Simulation summary

| Crystal | Space group | Case | Functional | Remark | Result |
|---|---|---|---|---|---|
| Na$_{3}$As | P6$_{3}$/mmc | substitutional oxygen on the arsenic site (O$_{\mathrm{As}}$), optimal growth conditions for forming the defect | r2SCAN with HSE06 band edges | - | ΔE$_{f}$(q = +1) with the Fermi energy at the VBM 0.23 eV; ΔE$_{f}$(q = 0) with the Fermi energy at the VBM 0.96 eV |
| YGa$_{3}$ | Pm$\bar{3}$m | ε$_{biax}$ = -1% in the (001) plane | DFT (LDA) | - | D(E) averaged from about 0.2 eV below to about 0.2 eV above E$_{F}$ 0.397 states/eV per atom; average Fermi velocity 7.436 10⁵ m/s; strain energy E$_{s}$ 2.309 meV/atom; ⟨σ$_{∥}$⟩ (tension positive) -1.943 GPa |
| WO2F2 | Cmcm | - | SCAN+rVV10 | - | mean atomic volume 12 Å^3/atom |
| ZnSc6Se3S2 | C2/m | - | DFT-r2SCAN | - | DOS at E$_{F}$ 0.37 per eV per atom |
| Ce$_{2}$O$_{2}$Te | I4/mmm | (103) face, outermost layer O, subsurface Ce, from the bulk band edges | DFT-r2SCAN | - | surface EA 2.6 eV |
| Sc$_{3}$Ru$_{3}$GaGe$_{2}$ | P$\bar{6}$2m | - | DFT-r2SCAN | - | lightness in the CIE L*a*b* color space 75; a* coordinate in CIELAB color space 3; CIE 1976 b* coordinate 0.00; CIE 1976 a,b chroma 3 |
| SrAg$_{2}$SiS$_{4}$ | I222 | - | DFT-PBEsol | - | speed of sound (shear waves, polycrystal) 2.071 km s⁻¹; Debye temperature from elastic wave velocities 250.5 K |
| MoP$_{2}$ | C2/m | ε$_{biax}$ = +1.5% in the (001) plane | DFT-r2SCAN | - | min. optical phonon freq. at Γ (imag. as negative) 179.5 1/cm |
| SnSi$_{5}$C$_{6}$ | C222 | - | DFT-r2SCAN | - | E$_{f}$ -0.1 eV per atom |
| MgAl2TiO6 | R3 | Co on Mg's site | r2SCAN with HSE06 band edges | - | (3+/2+) level's depth below the conduction band minimum 4.82 eV; (2+/+) level relative to the valence band maximum 1.22 eV; (2+/+) level's depth below the conduction band minimum 4.02 eV; (+/0) level relative to the valence band maximum 2.49 eV; (+/0) level's depth below the conduction band minimum 2.75 eV |
| W$_{3}$Te$_{4}$Se$_{2}$ | P$\bar{6}$m2 | - | r2SCAN shifted to the HSE06 gap + SOC | - | ordinary index n$_{o}$ at 589 nm (E ⊥ c) 4.42; c-axis refractive index at 589 nm 3.52 |
| Ta$_{2}$WSe$_{6}$ | C2/m | - | r2SCAN+rVV10 | - | mean atomic volume 22 Å^3/atom |
| Fm-3m Ir(110) on Cmce P(010) | - | - | r2SCAN+rVV10 | - | minimum interfacial distance 2.20 angstrom; dipole-induced potential shift at the interface 0.79 eV |
| CsNbS6 | Cc | - | r2SCAN+rVV10 | - | electron mass 2° off the [101] direction 2.5 m_0; electron mass 11° off the [10$\bar{1}$] direction 4.2 m_0; electron effective mass along b 6.2 m_0 |
| melt-quenched amorphous Mg$_{16}$Ni$_{61}$Si$_{23}$ | - | - | DFT-r2SCAN | a learned potential made the glass | harmonic c$_{V}$ at 100 K 0.260 J/g·K; harmonic c$_{V}$ at 150 K 0.366 J/g·K; harmonic c$_{V}$ at 200 K 0.426 J/g·K; harmonic c$_{V}$ at 250 K 0.461 J/g·K; harmonic c$_{V}$ at 300 K 0.482 J/g·K; harmonic c$_{V}$ at 400 K 0.506 J/g·K |
| Y$_{4}$NiSeS$_{2}$ | P2/m | - | DFT-r2SCAN | - | elastic constant C$_{11}$ 133 GPa; elastic constant C$_{12}$ 47.1 GPa; elastic constant C$_{13}$ 54.2 GPa; elastic constant C$_{22}$ 145 GPa; elastic constant C$_{23}$ 57.1 GPa; elastic constant C$_{33}$ 126 GPa |
| Cr5Te6Se2 | C2/m | - | DFT-r2SCAN | - | magnitude of m$_{s}$(Te) with SOC 0.20 μB; magnitude of m$_{s}$(Se) with SOC 0.15 μB; net spin magnetisation including spin-orbit coupling 14.73 μB per formula unit |
| CoPt2Ni | P2/m | +2.4% biaxial strain in the (001) plane | WC | - | D(E) averaged from about 0.2 eV below to about 0.2 eV above E$_{F}$ 1.344 states/eV per atom; average Fermi velocity 2.797 10⁵ m/s; degree of spin polarisation around E$_{F}$ -70.43 %; maximum atom-resolved spin moment 1.980 μB |
| Na$_{3}$In$_{2}$CrO$_{6}$ | C2/m | - | r2SCAN+U | - | magnetic moment 0.0 μ_B/atom |
| Sn3O4 | P21/c | - | r2SCAN+rVV10 | - | elastic constant C$_{46}$ 5.3 GPa |
| ScTiW$_{2}$ | Fm$\bar{3}$m | - | DFT-r2SCAN | - | density 11.32 g/cm³; energy above the lowest-energy combination of other phases 499 meV/atom; cohesive energy E$_{c}$ 5.72 eV per atom; electronic density of states at the Fermi level N(E$_{F}$) 1.67 per eV per atom |
| Cs$_{3}$Ru$_{2}$OCl$_{10}$ | I4/mmm | - | r2SCAN+rVV10 | - | E$_{f}$ -1.5 eV per atom |
| MgSc$_{2}$Al | Fm$\bar{3}$m | - | DFT-r2SCAN | - | K$_{0}$ 68 GPa |
| cubic HfRu(111) on orthorhombic CaAg(010) | - | - | r2SCAN+rVV10 | - | ideal work of separation (W$_{sep}$) 2.59 J/m²; minimum interfacial distance 2.70 angstrom; interfacial contact potential 1.47 eV |